First-principles data

compound & symmetry & functional & result \\
\hline
cubic ordered Cs0.25Na0.75SrCl3 & Im-3, no. 204 & r2SCAN+rVV10 & highest NQR line (Cl) 2.21 MHz \\
Sc6Sn2CN & P4/mmm & r²SCAN & highest NQR line (N) 0.061 MHz \\